First-principles data

Within r2SCAN+rVV10, a (101) slab of CdSnAs2 (cadmium tin arsenide) (P-4m2, no. 115) (top layer CdSn, then 2 As and, on the other side, top layer 2 As, then CdSn) is found to have a mean surface energy of 0.82 J/m² and a mean tensile surface stress averaged over directions of 0.3 N/m.
Within r2SCAN+rVV10, the (110) surface of Ag2SnSe3 (Imm2) (ending in Ag over Se and Ag and, on the other side, ending in Se over Sn) is found to have a mean surface energy of 0.43 J/m² and a mean tensile surface stress averaged over directions of 0.2 N/m.